Crystal  Symmetry  Theory  Result  measured
GdTb(PO4)2  I-4m2  Boltzmann equation in the hybrid HSE06  share of the lattice thermal conductivity that is tunnelling between modes at 300 K by the Boltzmann equation in HSE06 2.58 %; mean width of the phonons, as a share of their frequency, at 300 K by the Boltzmann equation in HSE06 1.06 %  -
beta-Al2TiO5  Cmcm  Boltzmann equation in the hybrid HSE06  share of the lattice thermal conductivity that is tunnelling between modes at 300 K by the Boltzmann equation in HSE06 7.73 %; ratio of the best direction's lattice thermal conductivity to the worst's at 300 K by the Boltzmann equation in HSE06 1.17; lattice thermal conductivity in its worst direction at 300 K by the Boltzmann equation in HSE06 10.72 W/(m K); mean width of the phonons, as a share of their frequency, at 300 K by the Boltzmann equation in HSE06 2.79 %; mean lattice thermal conductivity at 300 K by the Boltzmann equation in HSE06 11.38 W/(m K); mean lattice thermal conductivity in HSE06 at 300 K in grains of 20 nm 4.41 W/(m K)  thermal conductivity 2 W/(m K)